compound; symmetry; functional; result
MgHg2Zn2Se5; I-4m2; DFT (PBEsol); "volume of the conventional unit cell 511.7 Å³; number of formula units Z 2"
Sc23MoSe24S24; P1; r2SCAN meta-GGA; "unit-cell volume (72 atoms) 1544 Å³; volume per atom 21.44 Å³"